DFT results

When SrZrNi2Sb2 (space group No. 160) is calculated with MACE-MPA-0 (machine-learned potential), the volume of the conventional unit cell (hexagonal axes, Z = 3) is 411.4 Å³.
We ran PBE on LiSbO2 (space group No. 51) and found that its unit cell volume (Z = 2) is 113.6 Å³.
When Mg4SnSiO8 (space group No. 156) is calculated with HSE06, the cell volume is 157.8 Å³ and the number of formula units Z is 1.
When Nb7Si (space group I4/mmm) is calculated with LDA, the conventional cell volume is 264.3 Å³ and the number of atoms in the cell is 16.
We ran mBEEF on Ba2H3Br (space group No. 164) and found that its volume of the unit cell (6 atoms) is 136.8 Å³.
We ran PBEsol+U on 2H-CuAlO2 (space group No. 194) and found that its cell volume V (8 atoms) is 79.05 Å³ and its volume per atom is 9.881 Å³.
We ran PBE on Co4FePt3 (space group I4/mmm) and found that its cell volume is 208.9 Å³ and its number of formula units Z is 2.
We ran HSE06 on BiSbGa2O6 (space group No. 8) and found that its cell volume is 264.3 Å³, its number of atoms in the cell is 20 and its volume per atom is 13.22 Å³.
When C13H8BrNO3S (space group No. 2) is calculated with r2SCAN+rVV10, the volume of the conventional unit cell (54 atoms) is 598.9 Å³.
When Ca5La2O8 (space group No. 71) is calculated with r2SCAN, the volume of the conventional unit cell is 478.2 Å³ and the number of formula units Z is 2.
When MnPdAs2 (space group No. 31) is calculated with r2SCAN, the unit-cell volume (8 atoms) is 138.6 Å³ and the volume per atom is 17.32 Å³.
When Cu3Au-type PdCu3 is calculated with PBEsol, the unit cell volume is 49.21 Å³ and the number of formula units Z is 1.
When HP1-SiS2 (space group P21/c) is calculated with r2SCAN+D3(BJ), the unit cell volume (12 atoms) is 272.6 Å³.
When AuBe (space group P213) is calculated with HSE06, the conventional cell volume is 102.7 Å³, the number of atoms in the cell is 8 and the volume per atom is 12.84 Å³.
We ran r2SCAN on TlZn2AuO4 (space group No. 166) and found that its unit cell volume (hexagonal axes, 24 atoms) is 331.4 Å³.
When TiZrB4 (space group P6/mmm) is calculated with LAK, the unit cell volume is 57.35 Å³ and the number of atoms in the cell is 6.
We ran r2SCAN on BiScO3 (space group No. 148) and found that its conventional cell volume (hexagonal axes) is 413.1 Å³ and its number of formula units Z is 6.
When WIn2AsO8 (space group Cmmm) is calculated with PET-MAD-S 1.6 (machine-learned potential), the conventional cell volume is 283.8 Å³ and the number of atoms in the cell is 24.
We ran PBEsol on Ag2AlGaSSe3 (space group P1) and found that its conventional cell volume is 185.6 Å³ and its number of formula units Z is 1.
We ran PET-OMat-S (machine-learned potential) on Rb2InAlSe4 (space group I-42m) and found that its volume of the conventional unit cell (16 atoms) is 496.7 Å³.
We ran r2SCAN+rVV10 on NaHgAs (space group No. 216) and found that its volume of the conventional unit cell is 278.3 Å³ and its number of formula units Z is 4.
When K2Fe(SeO3)2 (space group R-3m) is calculated with r2SCAN+U, the volume of the unit cell (hexagonal axes, Z = 3) is 498.6 Å³.
We ran HSE06+D3 on half-Heusler TiNiSn and found that its unit-cell volume (12 atoms) is 194.8 Å³ and its volume per atom is 16.23 Å³.
When MoSnS4 (space group P2/m) is calculated with rVV10, the conventional cell volume is 129.2 Å³, the number of atoms in the cell is 6 and the volume per atom is 21.53 Å³.